{"formula": "rhombohedral TiSbS2", "sg": "R-3m", "xc": "r²SCAN", "C_abs/V of a small sphere in water (400–700 nm) [μm²/μm³]": 25, "C_abs/V of a small sphere in water (700–1350 nm) [μm²/μm³]": 7.2}
{"formula": "TaNbIr2", "sg": "P4/mmm", "xc": "r²SCAN", "C_abs/V of a small sphere in water (400–700 nm) [μm²/μm³]": 8.0, "C_abs/V of a small sphere in water (700–1350 nm) [μm²/μm³]": 7.6}
{"formula": "monoclinic YMg2Au8", "sg": "C2/m", "xc": "r²SCAN", "C_abs/V of a small sphere in water (400–700 nm) [μm²/μm³]": 21, "C_abs/V of a small sphere in water (700–1350 nm) [μm²/μm³]": 3.5}
{"formula": "tetragonal HfNi2Si3", "sg": "I4/mmm", "xc": "r²SCAN", "C_abs/V of a small sphere in water (400–700 nm) [μm²/μm³]": 11, "C_abs/V of a small sphere in water (700–1350 nm) [μm²/μm³]": 5.5}
{"formula": "Sc4MgRh5", "sg": "P4/mmm", "xc": "r²SCAN", "C_abs/V of a small sphere in water (400–700 nm) [μm²/μm³]": 23, "C_abs/V of a small sphere in water (700–1350 nm) [μm²/μm³]": 4.9}
{"formula": "monoclinic Sc5Se7", "sg": "C2/m", "xc": "r²SCAN", "C_abs/V of a small sphere in water (400–700 nm) [μm²/μm³]": 4.5, "C_abs/V of a small sphere in water (700–1350 nm) [μm²/μm³]": 4.0}
{"formula": "Mg5Ag6Sn", "sg": "Cmmm", "xc": "r²SCAN", "C_abs/V of a small sphere in water (400–700 nm) [μm²/μm³]": 11, "C_abs/V of a small sphere in water (700–1350 nm) [μm²/μm³]": 3.6}
{"formula": "tetragonal ScNi2RuB", "sg": "P4/mmm", "xc": "r²SCAN", "C_abs/V of a small sphere in water (400–700 nm) [μm²/μm³]": 12, "C_abs/V of a small sphere in water (700–1350 nm) [μm²/μm³]": 3.7}
{"formula": "TiNiIrZn", "sg": "F-43m", "xc": "r²SCAN", "C_abs/V of a small sphere in water (400–700 nm) [μm²/μm³]": 10, "C_abs/V of a small sphere in water (700–1350 nm) [μm²/μm³]": 6.0}
{"formula": "monoclinic Ba2PtAu6Zn", "sg": "C2/m", "xc": "r²SCAN", "C_abs/V of a small sphere in water (400–700 nm) [μm²/μm³]": 21, "C_abs/V of a small sphere in water (700–1350 nm) [μm²/μm³]": 7.9}
{"formula": "cubic Ca3Ru4Ga4", "sg": "I-43m", "xc": "r²SCAN", "C_abs/V of a small sphere in water (400–700 nm) [μm²/μm³]": 24, "C_abs/V of a small sphere in water (700–1350 nm) [μm²/μm³]": 4.2}
{"formula": "orthorhombic Sr2Al3Si", "sg": "Pmm2", "xc": "r²SCAN", "C_abs/V of a small sphere in water (400–700 nm) [μm²/μm³]": 12, "C_abs/V of a small sphere in water (700–1350 nm) [μm²/μm³]": 6.4}
{"formula": "monoclinic Ti6C5F", "sg": "C2/m", "xc": "r²SCAN", "C_abs/V of a small sphere in water (400–700 nm) [μm²/μm³]": 12, "C_abs/V of a small sphere in water (700–1350 nm) [μm²/μm³]": 9.1}
{"formula": "Sc2In3Ga3", "sg": "Pmmm", "xc": "r²SCAN", "C_abs/V of a small sphere in water (400–700 nm) [μm²/μm³]": 12, "C_abs/V of a small sphere in water (700–1350 nm) [μm²/μm³]": 3.5}
{"formula": "ScPd8Te2", "sg": "Immm", "xc": "r²SCAN", "C_abs/V of a small sphere in water (400–700 nm) [μm²/μm³]": 15, "C_abs/V of a small sphere in water (700–1350 nm) [μm²/μm³]": 5.6}
{"formula": "monoclinic La2PtAgZn", "sg": "P21/m", "xc": "r²SCAN", "C_abs/V of a small sphere in water (400–700 nm) [μm²/μm³]": 24, "C_abs/V of a small sphere in water (700–1350 nm) [μm²/μm³]": 5.4}
{"formula": "hexagonal CaMnGe3", "sg": "P63/mmc", "xc": "r²SCAN", "C_abs/V of a small sphere in water (400–700 nm) [μm²/μm³]": 11, "C_abs/V of a small sphere in water (700–1350 nm) [μm²/μm³]": 3.4}
{"formula": "orthorhombic Fe3Si", "sg": "Immm", "xc": "r²SCAN", "C_abs/V of a small sphere in water (400–700 nm) [μm²/μm³]": 17, "C_abs/V of a small sphere in water (700–1350 nm) [μm²/μm³]": 5.7}
{"formula": "monoclinic BiHgN", "sg": "C2/m", "xc": "r2SCAN+rVV10", "C_abs/V of a small sphere in water (400–700 nm) [μm²/μm³]": 9.6, "C_abs/V of a small sphere in water (700–1350 nm) [μm²/μm³]": 3.2}
{"formula": "ZrAgZn14", "sg": "Amm2", "xc": "r²SCAN", "C_abs/V of a small sphere in water (400–700 nm) [μm²/μm³]": 8.2, "C_abs/V of a small sphere in water (700–1350 nm) [μm²/μm³]": 2.8}
{"formula": "monoclinic BaSr5Au4", "sg": "C2/m", "xc": "r²SCAN", "C_abs/V of a small sphere in water (400–700 nm) [μm²/μm³]": 50, "C_abs/V of a small sphere in water (700–1350 nm) [μm²/μm³]": 7.1}
{"formula": "cubic CuPt4Se8", "sg": "F-43m", "xc": "r²SCAN", "C_abs/V of a small sphere in water (400–700 nm) [μm²/μm³]": 13, "C_abs/V of a small sphere in water (700–1350 nm) [μm²/μm³]": 3.2}
{"formula": "cubic Fe2AlGe", "sg": "Pm-3m", "xc": "r²SCAN", "C_abs/V of a small sphere in water (400–700 nm) [μm²/μm³]": 17, "C_abs/V of a small sphere in water (700–1350 nm) [μm²/μm³]": 5.3}
{"formula": "tetragonal Ta4BAs", "sg": "P4/mcc", "xc": "r²SCAN", "C_abs/V of a small sphere in water (400–700 nm) [μm²/μm³]": 12, "C_abs/V of a small sphere in water (700–1350 nm) [μm²/μm³]": 4.4}
{"formula": "NiAl8", "sg": "I4/mmm", "xc": "r²SCAN", "C_abs/V of a small sphere in water (400–700 nm) [μm²/μm³]": 6.7, "C_abs/V of a small sphere in water (700–1350 nm) [μm²/μm³]": 1.5}
{"formula": "monoclinic Cu5Au6Al", "sg": "P2/m", "xc": "r²SCAN", "C_abs/V of a small sphere in water (400–700 nm) [μm²/μm³]": 28, "C_abs/V of a small sphere in water (700–1350 nm) [μm²/μm³]": 1.6}
{"formula": "cubic Cu3MoS4", "sg": "P-43m", "xc": "r²SCAN", "C_abs/V of a small sphere in water (400–700 nm) [μm²/μm³]": 7.1, "C_abs/V of a small sphere in water (700–1350 nm) [μm²/μm³]": 0.80}
{"formula": "orthorhombic BaSrMg10", "sg": "Pmmm", "xc": "r²SCAN", "C_abs/V of a small sphere in water (400–700 nm) [μm²/μm³]": 16, "C_abs/V of a small sphere in water (700–1350 nm) [μm²/μm³]": 3.8}
{"formula": "tetragonal La2Pd4PtSn3", "sg": "P-4m2", "xc": "r²SCAN", "C_abs/V of a small sphere in water (400–700 nm) [μm²/μm³]": 24, "C_abs/V of a small sphere in water (700–1350 nm) [μm²/μm³]": 6.6}
{"formula": "tetragonal YMg3Pt12", "sg": "P4/mmm", "xc": "r²SCAN", "C_abs/V of a small sphere in water (400–700 nm) [μm²/μm³]": 12, "C_abs/V of a small sphere in water (700–1350 nm) [μm²/μm³]": 4.9}
{"formula": "VNiIrGa", "sg": "I-4m2", "xc": "r²SCAN", "C_abs/V of a small sphere in water (400–700 nm) [μm²/μm³]": 8.4, "C_abs/V of a small sphere in water (700–1350 nm) [μm²/μm³]": 3.9}
{"formula": "tetragonal LuOs2Si2", "sg": "I4/mmm", "xc": "r²SCAN", "C_abs/V of a small sphere in water (400–700 nm) [μm²/μm³]": 19, "C_abs/V of a small sphere in water (700–1350 nm) [μm²/μm³]": 7.7}